crystal	symmetry	functional	conventional cell volume (20 atoms) [Å³]	volume per atom [Å³]
Cd₄BeSTe₄	Cm	PET-OMAD-S (machine-learned potential)	594.7	29.74